Computed values

* Eu(SH)I (P63mc): r2SCAN+rVV10 valence-band effective DOS at room temperature 3.5e+21 cm^-3, ΔE to next VB (same spin) 0.00 eV, energy separation between the spin-up and spin-down valence-band maxima 2.96 eV